When CsZn4BiAs2 (P4/mmm) (+1% [001] uniaxial strain) is calculated with HISS, the lowest zone-center optical phonon frequency (negative if imaginary) is -26.41 cm^-1.

We ran PBEsol on an iron substitutional on chromium (Fe_Cr) in CrPd9Ag2 (P4/mmm) (substituted fraction x = 1/4) (remark: not the ground state; doubtful) and found that its M_tot per cell is 13.34 Bohr magnetons.

We ran r²SCAN+rVV10 on RbTlPu2Cl8 (P2/m) and found that its nearest-neighbour Pu–Cl distance is 2.66 Å, its nearest-neighbour Tl–Cl distance is 3.13 Å and its nearest-neighbour Rb–Cl distance is 3.19 Å.

We ran r2SCAN on Ca2Cu3Al5 (Ibam) and found that its bare plasma frequency ωpl is 4.94 eV, its root-mean-square Fermi velocity is 6.56 ×10⁵ m/s, its ρλ is 14.0 ×10⁻¹⁶ Ω m², its minimum plasma energy ħω_p is 4.57 eV, its max. plasma freq. is 5.30 eV and its ρλ along the most favorable axis is 12.0 ×10⁻¹⁶ Ω m².

We ran r2SCAN on Fe4AgAl5 (P4/mmm) and found that its iron 3d density of states at the Fermi energy per eV per iron atom is 0.72, its silver 4d density of states at the Fermi energy per eV per silver atom is 0.041 and its aluminum 3p density of states at the Fermi energy per eV per aluminum atom is 0.14.

When Na2U2SiO8F2 (I41/amd) is calculated with r2SCAN, the high-frequency relative permittivity is 2.98, the ionic part of the relative permittivity is 6.60, the real part of the refractive index is 1.73, the optical anisotropy Δn is 0.060, the reflectivity below the band gap is 0.071 and the electronic contribution to the polarizability is 21.2 Å³ per formula unit.

We ran r²SCAN+rVV10 on amorphous Ga28Sb12Se60 (remark: a learned potential made the glass) and found that its ρ is 4.87 g/cm³.

When the (100) surface of SrIrIn5 (P4/mmm) (SrIrIn2 termination above 3 In) is calculated with r2SCAN, the WF is 3.40 eV.

When LiBaNdS3 (Pnma) is calculated with r²SCAN+rVV10, the mean atomic volume is 24.8 Å³ per atom.

When Mg6RhAg2 (P-3m1) is calculated with r2SCAN, the reflection dip wavelength λ_dip is 740 nm and the reflectivity at the dip is 63 %.

We ran r²SCAN+SOC on Fe2CoPd3 (Cmmm) and found that its hardness parameter κ is 0.42, its theoretical (BH)_max is 343 kJ/m³ and its spin-only saturation magnetization μ₀M_s is 1.38 T.

We ran r²SCAN with HSE06 band edges on Ba on Y's site in BaY2O4 (Pnma) (site 4c at 0.07 0.25 0.39) and found that its emission bandwidth at 300 K for electron capture by a center of charge 0 is 0.55 eV.

When CrNiPt14 (P4/mmm) is calculated with r2SCAN, the total DOS at the Fermi energy calculated with SOC is 1.30 per eV per atom and the cohesive energy Ec including the spin-orbit interaction is 5.11 eV per atom.

We ran r2SCAN on Rb2KNaPb4 (Cmcm) and found that its Vzz(Rb) is -1.51 ×10²¹ V/m², its η of the EFG at Rb is 0.10, its abs(CQ) for Rb is 4.86 MHz, its Rb NQR frequency ν_NQR (highest line) is 2.44 MHz, its Vzz(K) is -0.97 ×10²¹ V/m² and its η of the EFG at K is 0.76.

We ran r²SCAN+rVV10 on Cr2SnBi4 (P3m1) and found that its enthalpy of formation is 0.17 eV per atom.

We ran r2SCAN on SrAg3Ga2 (C2/m) and found that its unscreened intraband plasma energy is 4.51 eV, its unscreened plasma energy (minimum over polarisation directions) is 3.87 eV, its lowest bulk plasmon energy is 8.48 eV, its −ε1/ε2 at 633 nm is 1.4, its solar absorptivity of the opaque material is 27 % and its visible transmittance T_vis at a film thickness of 10 nm is 39 %.

We ran r2SCAN on the (001) surface of Y3Rh3Ga8 (Immm) and found that its surface energy γ is 1.23 J/m2.

When ordered AgGa0.25Al1.75 (P-3m1) is calculated with r2SCAN, the nearest-neighbour Ga–Al distance is 2.74 Å and the nearest-neighbour Ag–Al distance is 2.77 Å.

We ran r2SCAN on Sr2Au4ZnIn3 (P-4m2) and found that its gold 5d occupation number per atom is 9.7, its centre of gravity of the occupied Au 5d states with respect to the Fermi energy is -4.81 eV, its zinc 3d occupation number per atom is 10, its centre of gravity of the occupied Zn 3d states with respect to the Fermi energy is -7.42 eV, its indium 5s occupation number per atom is 1.5 and its centre of gravity of the occupied In 5s states with respect to the Fermi energy is -5.64 eV.

When LaCuNb2O7Cl (Pbam) is calculated with r2SCAN, the E_above_hull is 30 meV/atom, the E_coh per atom is 6.18 eV per atom and the mass density is 5.02 g/cm³.

When the (001) surface of ScNi4P3 (P4/mmm) (spin-paired calculation) is calculated with r2SCAN, the WF is 3.08 eV.

We ran PET-OMat-S (machine-learned potential) on IrGa4Al (I4/mcm) and found that its elastic stiffness coefficient c44 is 23.33 GPa and its Poisson's ratio (Hill) is 0.311.

We ran r2SCAN on La2MnIr3Sb4 (P-4m2) and found that its Vzz(La) is -2.29 ×10²¹ V/m², its η of the EFG at La is 0.91, its abs(CQ) for La is 11.4 MHz, its La NQR frequency ν_NQR (highest line) is 2.23 MHz, its Vzz(Mn) is -0.66 ×10²¹ V/m² and its η of the EFG at Mn is 0.00.

When Ca3Mg7In4 (C2/m) is calculated with r2SCAN, the mean atomic volume is 26.0 Å³ per atom.

We ran r2SCAN on Y2HfN3 (P-3m1) and found that its real permittivity ε′ at 633 nm is -0.98 and its imaginary dielectric function ε2(633 nm) is 0.71.

When Li2CuGe (F-43m) is calculated with r2SCAN, the incompressibility is 68 GPa.

We ran r2SCAN on Hf2NiAl8 (P4/mmm) and found that its real permittivity ε′ at 633 nm is 0.82 and its imaginary dielectric function ε2(633 nm) is 18.

We ran r²SCAN+U on FeAlTiO5 (Cmc21) (at 300 K) and found that its cubic force at classical thermal amplitudes (% of harmonic) is 13, its percentage contribution of four-phonon processes to the scattering of heat-carrying phonons is 9 and its percentage contribution of tunneling to thermal conductivity is 7.

We ran r²SCAN's bands fitted to HSE06's (with spin-orbit coupling) on In2SiTe (I-42d) (temperature: 300, bands: hse06, carriers: electrons, doping: 19) and found that its HSE06+SOC band gap of the bands used is 0.98 eV.

We ran r²SCAN with HSE06 band edges on interstitial W in Y2WO6 (P212121) (remark: further charges may be stable; From another starting structure this defect rearranged the whole cell, so a lower form exists, its energies are upper limits, and its levels may be wrong) and found that its N_unpaired (q = +6) is 0.00, its N_unpaired (q = +5) is 1, its N_unpaired (q = +2) is 0.00, its N_unpaired (q = +1) is 1 and its N_unpaired (q = 0) is 0.00.

When SrGeAs2O8 (C2/m) is calculated with PBEsol, the electron effective mass m* is 0.44 m0.

When LiV(PO4)F (P-1) is calculated with r²SCAN+U, the magnetization M is 0.25 μB/atom.